{"compound": "pucherite (BiVO₄)", "method": "r2SCAN+rVV10", "volume of the unit cell [Å³]": 314.2, "number of atoms in the cell": 24, "volume per atom [Å³]": 13.09}
{"compound": "RuCo₂NiSi₈", "space_group": "No. 65", "method": "PET-OMat-S (machine-learned potential)", "volume of the unit cell (24 atoms) [Å³]": 326.8, "volume per atom [Å³]": 13.62}
{"compound": "TiSi", "space_group": "Cmmm", "method": "PET-OMat-S (machine-learned potential)", "volume of the unit cell [Å³]": 58.48, "number of atoms in the cell": 4}
{"compound": "Nb₂VC₂", "space_group": "No. 15", "method": "DFT-r2SCAN", "volume of the unit cell [Å³]": 246.0, "number of atoms in the cell": 20}
{"compound": "SrPbMgH₆", "space_group": "No. 156", "method": "DFT-PBEsol", "volume of the unit cell [Å³]": 106.6, "number of atoms in the cell": 9}
{"compound": "FeSe", "space_group": "P4/nmm", "method": "rev-vdW-DF2", "remark": "not the ground state; doubtful", "volume of the unit cell [Å³]": 72.73, "number of formula units Z": 2}
{"compound": "Ti₂Sn₂Nb₂N₃", "space_group": "No. 164", "method": "DFT-r2SCAN", "volume of the unit cell [Å³]": 134.2, "number of atoms in the cell": 9, "volume per atom [Å³]": 14.91}
{"compound": "YIrH₄", "space_group": "No. 63", "method": "DFT-PBEsol", "volume of the unit cell (Z = 4) [Å³]": 217.2, "volume per atom [Å³]": 9.050}
{"compound": "ordered Hf₁.₅Zr₀.₅N", "space_group": "No. 38", "method": "DFT-HSE06", "volume of the unit cell (12 atoms) [Å³]": 186.2}
{"compound": "AgCuAlTe₃", "space_group": "No. 1", "method": "DFT-PBEsol", "volume of the unit cell (Z = 1) [Å³]": 166.8}
{"compound": "half-Heusler TiCoSb", "method": "DFT-PBEsol", "volume of the unit cell [Å³]": 196.9, "number of atoms in the cell": 12}
{"compound": "InBAs₂", "space_group": "No. 160", "method": "DFT (LDA)", "volume of the unit cell (hexagonal axes) [Å³]": 240.0, "number of formula units Z": 3}
{"compound": "CoRhIr₂", "space_group": "No. 123", "method": "DFT-r2SCAN", "volume of the unit cell [Å³]": 53.12, "number of formula units Z": 1}
{"compound": "rutile TiO2", "space_group": "P42/mnm", "method": "DFT-PBEsol", "volume of the unit cell (6 atoms) [Å³]": 62.30}
{"compound": "ordered KBr₀.₅I₀.₅", "space_group": "No. 123", "method": "DFT-r2SCAN", "volume of the unit cell (4 atoms) [Å³]": 162.7}
{"compound": "Ba2CaUO6", "space_group": "P21/c", "method": "DFT-HSE06", "volume of the unit cell (20 atoms) [Å³]": 325.8, "volume per atom [Å³]": 16.29}